Calculated properties

At the r2SCAN+rVV10 with HSE06 band edges level, a film of HfO2(100) (P42/nmc) on Dy2O3(110) (Ia-3) (remark: 4f levels left out) shows a valence band step from Dy2O3 to HfO2 of 0.29 eV and a conduction band step from Dy2O3 to HfO2 of 1.10 eV.
At the HSE level, a film of ZnSnAs2(110) (I-42d) on AlInAs2(112) (P-4m2) [zincblende (110)], lattice match 2 (remark: not checked against measurements) shows a valence band step from AlInAs2 to ZnSnAs2 of 0.25 eV and a conduction band step from AlInAs2 to ZnSnAs2 of -0.50 eV.